Simulation summary

* defect chalcopyrite HgAl$_2$S$_4$: r2SCAN electron density-of-states effective mass 0.29 mₑ, N$_c$ at room temperature 4e+18 cm⁻³, energy separation to the next conduction band 1.47 eV, hole mass 2.3 mₑ, hole DOS mass m$_{dh}$ 6.7 mₑ, N$_v$ at room temperature 4.3e+20 cm⁻³
* Pd$_3$P$_2$S$_8$ (space group P$\bar{3}$m1, No. 164), interstitial copper atom (Cu$_{i}$): r2SCAN+rVV10 with HSE06 band edges (0/+1) charge transition level above the VBM 1.97 eV, (0/+1) charge transition level below the CBM 0.62 eV
* Cu$_2$ZnSnSeS$_3$ (space group P1, No. 1): r2SCAN+SOC (remark: The undoped crystal's own electrons and holes change the coefficient by 10 μV/K or more up to 10¹⁹ per cm³ at 600 K and up to 10¹⁹ at 900 K, and the second set's often at heavier doping and lower temperature too. Those values, of which some even have their sign reversed, hang on the gap, and on giving electrons and holes the same relaxation time. r2SCAN usually makes a gap too narrow. HSE06 gives these bands a gap of 1.16 eV) intrinsic conductivity normalised by the relaxation time τ at room temperature 0.00095 ×10¹⁸ per Ω m s, intrinsic conductivity normalised by the relaxation time τ at 600 K 0.11 ×10¹⁸ per Ω m s, intrinsic conductivity normalised by the relaxation time τ at 900 K 0.65 ×10¹⁸ per Ω m s
* Cd$_2$GeSiP$_4$ (space group I$\bar{4}$, No. 82), lithium on the cadmium site (LiCd), on the 2c site with fractional coordinates (0, 0.5, 0.25): HSE06 (−1/0) charge transition level above the VBM 0.03 eV, (−1/0) charge transition level below the CBM 2.05 eV
* Ca$_8$In$_2$Bi (space group C2/m, No. 12): r2SCAN stiffness coefficient c$_{44}$ 25.8 GPa, stiffness coefficient c$_{55}$ 6.5 GPa, stiffness coefficient c$_{66}$ 23.3 GPa, stiffness coefficient c$_{15}$ -7.2 GPa, stiffness coefficient c$_{25}$ 0.2 GPa, stiffness coefficient c$_{35}$ -1.6 GPa
* MgSb2O4 (space group P42/mbc): r2SCAN principal EFG component V$_{zz}$ at the Mg site 1.31 ×10²¹ V/m², EFG asymmetry (Mg) 0.06, Mg quadrupolar coupling constant C$_Q$ (absolute value) 6.30 MHz, frequency of the uppermost Mg NQR line 1.89 MHz, principal EFG component V$_{zz}$ at the Sb site -38.7 ×10²¹ V/m², EFG asymmetry (Sb) 0.16
* Mg$_2$Si$_2$As$_3$P (space group C2, No. 5): HSE06+SOC intrinsic carrier density at 900 K 5.1e+14 cm⁻³
* Cd$_3$Mg$_3$S$_2$Se$_4$ (space group P3m1, No. 156): r2SCAN (remark: without LO-TO splitting) highest-frequency Γ mode without LO–TO splitting 370 cm-1